Calculated properties

## LaSc5Rh4 [P4/mmm], (110) slab, 9.1 Å film
DFT (r2SCAN) results
average nearest-neighbor distance: 2.713 Å
film thickness t from the outermost nuclear positions: 7.213 Å
minimum atomic pair distance r_min: 2.591 Å

## Cs3NaV2Cl9 [C2/m]
r2SCAN+U+rVV10 results
mean combined spin moment of each V atom and the polarization it induces: 2.5 Bohr magnetons

## Ba2GaNbO6 [Fm-3m], Ba vacancy (V(Ba)), in the growth that favours it most
r2SCAN with HSE06 band edges results
formation energy in the +2 charge state with the Fermi level at the valence band maximum: 3.70 eV
formation energy in the 0 charge state with the Fermi level at the valence band maximum: 4.90 eV
formation energy in the -1 charge state with the Fermi level at the valence band maximum: 5.41 eV
formation energy in the -2 charge state with the Fermi level at the valence band maximum: 6.21 eV

## BaCu2As2 [I4/mmm], (103) surface, ending in Cu over As
DFT (r2SCAN) results
work function: 3.43 eV